Simulation summary

Formula	Space group	Theory	Average volume per atom [A^3/atom]
ScCrTaO₆	P4₂nm, no. 102	r²SCAN+U	11.0
HfPtNiGa	P6̄m2, no. 187	r²SCAN+SOC	15.6